ensemble Monte Carlo (on r²SCAN's valleys corrected by HSE06, with an input set by hand) predicts that AgCuZnSiTe4 (I-4) (bands: hse06, direction: fastest, kelvin: 300, field: 20, length: 50, mass: 0.129, alpha: 3.13) (remark: with an input chosen by hand) has a maximum drift velocity of electrons of 0.76 10⁷ cm/s, a field at which electrons reach 90% of their maximum velocity of 8.4 kV/cm, a field at the electrons' peak velocity of 13 kV/cm and a fall of the electrons' velocity between the field of its maximum and twice that field of 22 %.
r²SCAN+rVV10 predicts that ordered MgS₀.₈Se₀.₂ (I4/mmm) has a formation energy of -1.69 eV/atom.
r²SCAN+SOC gives electrons in Zn2SiS4 (I-42m) a Seebeck coefficient at 300 K (doping 1e+18 per cm³) of -370 μV/K, a Seebeck coefficient at 300 K (doping 1e+19 per cm³) of -182 μV/K, a Seebeck coefficient at 300 K (doping 1e+20 per cm³) of -53 μV/K and a Seebeck coefficient at 300 K (doping 1e+21 per cm³) of -49 μV/K.
r2SCAN predicts that the (101) surface of Fe2ReAl (P4/mmm) has a work function of 4.36 eV.